First-principles data

We ran GGA-PBEsol on Sn5Ge4Si3 (space group P3m1) and found that its unit-cell volume is 319.7 Å³ and its number of formula units Z is 1. When AlGa3Sb4 (space group P-43m) is calculated with PET-OMAD-S (machine-learned potential), the unit-cell volume is 229.4 Å³, the number of formula units Z is 1 and the volume per atom is 28.67 Å³. When CdIn2Se4 (space group I-42m) is calculated with r²SCAN, the unit-cell volume is 408.4 Å³ and the number of atoms in the cell is 14. When RbBa2SbO (space group P4/mmm) is calculated with LDA, the unit-cell volume (5 atoms) is 148.9 Å³. When D022 TaAl3 (space group I4/mmm) is calculated with MS-PBEl, the unit-cell volume is 126.4 Å³, the number of formula units Z is 2 and the volume per atom is 15.80 Å³. When V4Zn5 (space group I4/mmm) is calculated with r²SCAN, the unit-cell volume is 247.1 Å³ and the number of formula units Z is 2. When MoRu3Ni2 (space group Amm2) is calculated with rev-vdW-DF2, the unit-cell volume is 157.1 Å³, the number of formula units Z is 2 and the volume per atom is 13.09 Å³. We ran PET-OMat-S+D3(BJ) (machine-learned potential) on SnGe5Se12 (space group C2) and found that its unit-cell volume (36 atoms) is 1061 Å³ and its volume per atom is 29.48 Å³. When Y3RuAl3Sn2 (space group P-62m) is calculated with GGA-PBEsol, the unit-cell volume (Z = 1) is 191.8 Å³. We ran PET-MAD-S 1.6 (machine-learned potential) on CaPd2As2 (space group I4/mmm) and found that its unit-cell volume is 189.4 Å³, its number of formula units Z is 2 and its volume per atom is 18.94 Å³. We ran MACE-MPA-0 (machine-learned potential) on fluorite RuO2 and found that its unit-cell volume is 116.3 Å³ and its number of formula units Z is 4. When Mn3C (space group Pnma) is calculated with GGA-PBEsol, the unit-cell volume (16 atoms) is 141.5 Å³ and the volume per atom is 8.844 Å³. We ran r²SCAN on ScAgO2 (space group P63/mmc) and found that its unit-cell volume is 111.0 Å³, its number of formula units Z is 2 and its volume per atom is 13.87 Å³. We ran r2SCAN+rVV10 on NbAsS5 (space group P1) and found that its unit-cell volume is 1248 Å³, its number of formula units Z is 8 and its volume per atom is 22.29 Å³. When Ti2Sn2S5Se3 (space group Pm) is calculated with rev-vdW-DF2, the unit-cell volume is 267.5 Å³ and the number of formula units Z is 1. When Ni2P (space group Fm-3m) is calculated with r²SCAN, the unit-cell volume is 140.8 Å³ and the number of formula units Z is 4.